{"formula": "tetragonal Ta5Mo2C5", "sg": "I4/mmm, #139", "xc": "r²SCAN", "unit cell volume [Å³]": 287.5, "number of formula units Z": 2, "volume per atom [Å³]": 11.98}
{"formula": "hexagonal LiBaBi", "sg": "P63/mmc, #194", "xc": "HSE", "cell volume [Å³]": 199.6, "number of atoms in the cell": 6}
{"formula": "NaAlSnTe3Se", "sg": "P1", "xc": "GGA-PBEsol", "unit-cell volume (7 atoms) [Å³]": 237.8, "volume per atom [Å³]": 33.97}
{"formula": "BaSr3TiCoO8", "sg": "Amm2", "xc": "GGA-PBEsol", "unit-cell volume [Å³]": 369.2, "number of formula units Z": 2}